Simulation summary

Formula & Symmetry & System & Method & Result \\
\hline
Y4Sc & I4/m & - & PBEsol & elastic tensor component C$_{33}$ 62.78 GPa; elastic tensor component C$_{44}$ 35.28 GPa; direction-averaged Drude plasma frequency 3.499 eV; Drude plasma frequency for light polarized in the basal plane 3.240 eV; bare c-axis plasma frequency ω$_p$,c 3.967 eV; bulk resistivity × MFP, directional mean 12.66 10⁻¹⁶ Ω m² \\
NiInGaF6 & P312 & at 300 K & r²SCAN+U & intragrain lattice thermal conductivity along a for a grain size of 100 nm 1.6 W/(m·K); intragranular κ$_{lat}$ along the b axis (grain size 100 nm) 1.6 W/(m·K); intragranular κ$_{lat}$ along the c axis (grain size 100 nm) 0.41 W/(m·K) \\
Ni2ZnGa & P4/mmm & - & r²SCAN & ratio of absorption cross-section to particle volume for a small sphere suspended in water at wavelengths of 400 to 700 nm 25 μm²/μm³; ratio of absorption cross-section to particle volume for a small sphere suspended in water at wavelengths of 700 to 1350 nm 7.0 μm²/μm³ \\
CoTeBr & C2/m & sheet, 5 layers & r²SCAN+rVV10 & cleavage energy E$_{cl}$ 0.32 J m⁻² \\